Computed values

Crystal  Space group  System  Theory  Remark  Formation energy with Fermi level in mid gap [eV]
BaGaNdO4  P2_12_12_1, orthorhombic  silicon substituting for gallium (SiGa), at the allowed chemical potentials that minimize its formation energy  r2SCAN with HSE06 band edges  -  -0.14
AlLa3MgS7  P6_3, hexagonal  aluminum vacancy (VAl), at the allowed chemical potentials that minimize its formation energy  r2SCAN with HSE06 band edges  further charges may be stable  2.21
Se2TeZn3  Cc, monoclinic  selenium on the tellurium site (SeTe), at the allowed chemical potentials that minimize its formation energy  r2SCAN+rVV10 with HSE06 band edges  -  0.07
Al7BN8  Cm  N on Al's site, site 4b at 0.26 0.25 0.51, in the growth that favours it most  r2SCAN with HSE06 band edges  further charges may be stable  8.02
Se4SnZn2  I-4, tetragonal  lithium substituting for zinc (LiZn), Wyckoff site 2a, (x, y, z) = (0, 0, 0), atomic chemical potentials minimizing the defect formation energy  r2SCAN+rVV10 with HSE06 band edges  -  0.28
AsRuSe  P2_1, monoclinic  fluorine substituting for selenium (FSe), Wyckoff site 2a, (x, y, z) = (0.35, 0.88, 0.88), atomic chemical potentials minimizing the defect formation energy  r2SCAN with HSE06 band edges  -  1.65
AgMnO4  P21/c  N on O's site, site 4e at 0.42 0.62 0.84, in equilibrium with the phases into which the crystal would decompose  r2SCAN with HSE06 band edges  further charges may be stable  4.38
Bi2In4S9  P-3c1  interstitial H, in the growth that favours it most  r2SCAN with HSE06 band edges  -  0.86